DFT results

CuCdZn4O6 in Cm
functional: PBE
remark: another spin order may be lower
magnetic moment: 1.00 μB/formula unit

GaSe in Pbca
functional: vdW-DF-cx
magnetic moment: 0.00 μB/formula unit

α-CuAlBr4
functional: PBE
magnetic moment: 0.00 μB/formula unit

Cu2MgSnSe4 in I-42m
functional: r²SCAN+rVV10
magnetic moment: 0.00 μB/formula unit

ilmenite-type MgMnO3
functional: r²SCAN+U
magnetic moment: 3.0 μB/formula unit

BaSrCaFeSe6 in F-43m
functional: optB88-vdW+SOC
remark: another spin order may be lower
magnetic moment: 2.58 μB/formula unit

Ge2SeBr2 in R-3m
functional: r²SCAN+rVV10
magnetic moment: 0.00 μB/formula unit

W2VS5Te in Cm
functional: LAK
remark: another spin order may be lower
magnetic moment: 0.88 μB/formula unit

HfCrSi2C4 in P3m1
functional: r2SCAN
remark: another spin order may be lower
magnetic moment: 2.0 μB/formula unit

SnGeO4 in Cmmm
functional: HSE06
magnetic moment: 0.00 μB/formula unit

ScHf5N5 in C2/m
functional: r2SCAN
magnetic moment: 0.00 μB/formula unit

TiFeRhPt in I-4m2
functional: r2SCAN
magnetic moment: 3.0 μB/formula unit

Y7NbSi8O28 in P1
functional: r2SCAN
remark: the magnetic order is undecided
magnetic moment: 2.00 μB/formula unit

YIrGa3 in Pnma
functional: r2SCAN
magnetic moment: 0.00 μB/formula unit

Tc2Cl8F in C2/m
functional: r²SCAN+rVV10
magnetic moment: 0.00 μB/formula unit

ThNiSi3 in I4mm
functional: r2SCAN
magnetic moment: 0.00 μB/formula unit

NiZrWO6 in P312
functional: r²SCAN+U
magnetic moment: 0.00 μB/formula unit

ScNb3Fe3CoAl16 in P4mm
functional: r2SCAN
remark: the magnetic order is undecided
magnetic moment: 5.18 μB/formula unit

PtGeSb in P2/m
functional: r2SCAN
magnetic moment: 0.00 μB/formula unit

Hf2FeCoAl8 in I4/mmm
functional: HISS
remark: another spin order may be lower
magnetic moment: 1.36 μB/formula unit

Zr4TaGe3 in I4/mcm
functional: r2SCAN
magnetic moment: 0.00 μB/formula unit

SrFeO2 in Cmcm
functional: r2SCAN
remark: other calculations of this phase find no net moment
magnetic moment: 4.0 μB/formula unit

Co2CrCl6 in C2/m
functional: r²SCAN+U+rVV10
remark: the magnetic order is undecided
magnetic moment: 0.00 μB/formula unit

alpha-YSF
functional: r2SCAN
magnetic moment: 0.00 μB/formula unit

WCo4 in I4/m
functional: HISS
remark: another spin order may be lower
magnetic moment: 5.82 μB/formula unit

elpasolite-type (NH4)2NaInF6
functional: r2SCAN
magnetic moment: 0.00 μB/formula unit

RbNa2Mn3P3 in P4/nmm
functional: r2SCAN
magnetic moment: 0.00 μB/formula unit

K4CuP2S8 in P-1
functional: PBEsol
remark: other calculations of this phase find no net moment
magnetic moment: 1.00 μB/formula unit

HgTh(AsO4)2 in I-4m2
functional: r²SCAN+rVV10
magnetic moment: 0.00 μB/formula unit

cubic perovskite SrFeO3 in Pm-3m
functional: LDA
magnetic moment: 3.37 μB/formula unit

Ca12V7MoO32 in P1
functional: r2SCAN
remark: the magnetic order is undecided
magnetic moment: 1.00 μB/formula unit

Ca4Th3Sn2As8 in R-3m
functional: r²SCAN+rVV10
magnetic moment: 0.00 μB/formula unit